LaIrGe in Pnma | r2SCAN | distance to the convex hull 56 meV per atom | E_coh 5.87 eV per atom | density of states at the Fermi level 0.53 per eV per atom | unrenormalized Sommerfeld coefficient γ_0 3.78 mJ/(mol K²) | crystal density 10.75 g/cc | ΔH_f (incl. SOC) -0.880 eV per atom
Rh5Cu5B2 in F-43m | r2SCAN | distance to the convex hull 1 meV per atom | E_coh 5.09 eV per atom | density of states at the Fermi level 0.48 per eV per atom | unrenormalized Sommerfeld coefficient γ_0 13.6 mJ/(mol K²) | crystal density 10.14 g/cc
SrCuZnGa in R3m | r2SCAN | distance to the convex hull 54 meV per atom | E_coh 2.79 eV per atom | density of states at the Fermi level 0.55 per eV per atom | unrenormalized Sommerfeld coefficient γ_0 5.20 mJ/(mol K²) | crystal density 5.44 g/cc
Ti3Ru in Fm-3m, under 10 GPa | PBEsol+DMFT | linear specific heat coefficient γ 21.580 mJ/(mol K²)
SrCu2Zn3 in P6/mmm | r2SCAN | distance to the convex hull 28 meV per atom | E_coh 2.51 eV per atom | density of states at the Fermi level 0.53 per eV per atom | unrenormalized Sommerfeld coefficient γ_0 7.56 mJ/(mol K²) | crystal density 6.62 g/cc
Zr2AgAl in I4/mmm | r2SCAN | distance to the convex hull 102 meV per atom | E_coh 4.70 eV per atom | density of states at the Fermi level 0.78 per eV per atom | unrenormalized Sommerfeld coefficient γ_0 7.40 mJ/(mol K²) | crystal density 6.73 g/cc
Sr3Mn2O6 in I4/mmm | r2SCAN+U | Cv (T = 50 K) 34 J/(mol K) | Cv (T = 100 K) 104 J/(mol K) | Cv (T = 200 K) 189 J/(mol K) | Cv (T = 298 K) 227 J/(mol K) | Cv (T = 600 K) 261 J/(mol K) | Cv (T = 1000 K) 270 J/(mol K)
SrMoMnP2 in I-4m2 | r2SCAN | distance to the convex hull 78 meV per atom | E_coh 4.32 eV per atom | density of states at the Fermi level 0.49 per eV per atom | unrenormalized Sommerfeld coefficient γ_0 5.75 mJ/(mol K²) | crystal density 5.18 g/cc